When Ba<sub>2</sub>Zn<sub>3</sub>As<sub>2</sub>O<sub>2</sub> in I4/mmm is calculated with DFT (r2SCAN), the compression modulus is 70 GPa.
We ran DFT (r2SCAN) on V<sub>2</sub>CrC<sub>2</sub> in I4/mmm and found that its compression modulus is 225 GPa.
We ran MACE-MPA-0 (machine-learned potential) on Pt<sub>2</sub>IrNiSi<sub>4</sub> in Pm and found that its compression modulus is 190 GPa.
When CdNbAu2 in P4/mmm is calculated with BEEF-vdW, the compression modulus is 109 GPa.
When ZrRuSi in Pnma is calculated with DFT-PBEsol, the compression modulus is 196 GPa.
We ran DFT (r2SCAN) on Ca<sub>15</sub>Ge<sub>7</sub>Si<sub>2</sub>O<sub>32</sub> in P1 and found that its compression modulus is 89 GPa.
We ran DFT (r2SCAN) on LaY<sub>5</sub>N<sub>6</sub> in C2/m and found that its compression modulus is 161 GPa.
When La<sub>4</sub>CTe<sub>2</sub>S in P2/m is calculated with r2SCAN+rVV10, the compression modulus is 73 GPa.
We ran DFT (r2SCAN) on Sc4Mg3In in R-3m and found that its compression modulus is 58 GPa.
We ran DFT (r2SCAN) on Ba<sub>3</sub>CeRe<sub>2</sub>N<sub>8</sub> in P-3m1 and found that its compression modulus is 86 GPa.
When Sr<sub>2</sub>GdO<sub>4</sub> in Pbam is calculated with DFT (r2SCAN), the compression modulus is 98 GPa.
When CaF2 in P4/nmm is calculated with DFT (r2SCAN), the compression modulus is 80 GPa. In experiments on CaF2 (phase not stated), the bulk modulus is 86.5 GPa (single crystal, 194.5 K, from single-crystal elastic constants).
We ran DFT (r2SCAN) on YMn3Cu2 in P6/mmm, #191 and found that its compression modulus is 81 GPa.
We ran DFT (r2SCAN) on sillimanite (Al<sub>2</sub>SiO<sub>5</sub>) and found that its compression modulus is 174 GPa. Measurements on it find a bulk modulus of 171.4 GPa (sillimanite).
When C12H8Br2CoN4 in P-1 is calculated with r2SCAN+rVV10, the compression modulus is 13 GPa.
When HgZnTe<sub>2</sub> in Pmc2<sub>1</sub> is calculated with r2SCAN+rVV10, the compression modulus is 47 GPa.